DFT results

Heusler FeCo2Ge (Fm-3m)
functional: DFT-LDA
volume of the unit cell (16 atoms): 173.6 Å³

Zn4HgSTe4 (R3m)
functional: DFT (PBEsol)
volume of the unit cell (hexagonal axes): 820.3 Å³
number of formula units Z: 3